DFT results

At the r2SCAN meta-GGA level, RhVMg [P4/nmm, no. 129] shows an average Bader charge of Mg of 1.33 e, an average Bader charge of V of 0.73 e and an average Bader charge of Rh of -2.06 e.
According to r²SCAN+rVV10, a-Si28.5La5.8O65.7 (remark: a learned potential made the glass) has a Cahill-Pohl lower limit to the thermal conductivity at room temperature of 0.93 W/m-K, a Cahill-Pohl lower limit to the thermal conductivity at high T of 1.0 W/m-K, a longitudinal sound velocity of 5.20 km s⁻¹ and a transverse sound speed c_T of 2.98 km s⁻¹.
According to r2SCAN meta-GGA, Pd2AsO4 [P-1, no. 2] has a B_0 of 57 GPa.
At the r2SCAN meta-GGA level, Al16Pt9Ca2 [Immm, no. 71] shows a density of states at the Fermi level with spin-orbit coupling of 0.29 per eV per atom and an atomisation energy per atom including spin-orbit effects of 5.00 eV/atom.
At the r²SCAN+rVV10 level, zinc-blende InSb [F-43m, no. 216] (evaluated at temperature T = 300 K) shows a median free path of the heat carriers of 320 nm, a median speed of heat-carrying phonons of 1.9 km s⁻¹ and a median phonon lifetime (heat-carrying modes) of 140 ps.
At the r2SCAN meta-GGA level, Pb7S6Se [R-3, no. 148] shows a formation energy of -0.67 eV/atom.
At the r²SCAN+rVV10 level, a-Al17.6Y13.4Hf10.9O37.8N20.3 (remark: a learned potential made the glass) shows an ion-clamped dielectric constant of 4.39 and an ε_static of 16.3.
According to r2SCAN meta-GGA, Sc3MgPt2 [P4/mmm] has an interband ε_2 at 3 eV of 5.1 and an interband ε_2 at 5 eV of 12.
At the EAM (force field) level, Cu4AgTi [F-43m, no. 216] shows a B_0 of 114 GPa.
At the r2SCAN meta-GGA level, Fe2Gd [Fd-3m, no. 227] shows an electronic density of states near the Fermi level (within about 0.4 eV) of 0.908 states/eV per atom, a near-E_F spin polarization of -59.28 % and a highest spin moment of any atom of 6.545 μ_B.
According to r2SCAN meta-GGA, Ir9Ta2Hf [P4/mmm, no. 123] has a number of electrons in occupied 5d states per Hf atom of 3.1, an E_F-referenced center of mass of the occupied Hf 5d partial DOS of -3.47 eV, a number of electrons in occupied 5d states per Ta atom of 3.9, an E_F-referenced center of mass of the occupied Ta 5d partial DOS of -3.74 eV, a number of electrons in occupied 5d states per Ir atom of 7.9 and an E_F-referenced center of mass of the occupied Ir 5d partial DOS of -3.40 eV.
According to r2SCAN meta-GGA, PdNiSrSi2 [I-4m2, no. 119] (remark: metallic, and in good metals electrons carry most of the heat) has a ratio of bulk to shear moduli (K/G) of 1.81, a longitudinal sound velocity v_L of 5.23 km s⁻¹, a transverse acoustic velocity of 2.95 km s⁻¹, an average acoustic velocity of 3.28 km s⁻¹, a characteristic Debye temperature Θ of 376 K and a minimum lattice thermal conductivity of 0.92 W/m-K.
At the r2SCAN meta-GGA level, Al2Ga2In3Sb7 [I-4m2, no. 119] shows a harmonic mean of the directional hole effective masses of 0.086 m₀.
At the r²SCAN+rVV10 level, SrSbAs [Pm, no. 6] shows a number of electrons in occupied 5s states per Sb atom of 1.8, an E_F-referenced center of mass of the occupied Sb 5s partial DOS of -9.56 eV, a number of electrons in occupied 5p states per Sb atom of 3.7, an E_F-referenced center of mass of the occupied Sb 5p partial DOS of -3.03 eV, a number of electrons in occupied 4s states per As atom of 1.8 and an E_F-referenced center of mass of the occupied As 4s partial DOS of -11.02 eV.
According to RPBE, a (110) slab of MoSi2-type AlAu2 has an O adsorption energy (RPBE) of 0.09 eV.
At the r²SCAN shifted to the HSE06 gap level, BeRb4O3 [P-1, no. 2] shows a direct absorption onset at α = 1 μm⁻¹ of 3.59 eV, a calculated onset energy in excess of the band gap E_g of 0.45 eV, a direct absorption onset at α = 10 μm⁻¹ of 5.09 eV, a direct optical absorption coefficient α at λ = 589 nm of 0.00 per μm and a photovoltaic efficiency limit of a 0.5 μm film from direct optical transitions of 0.9 %.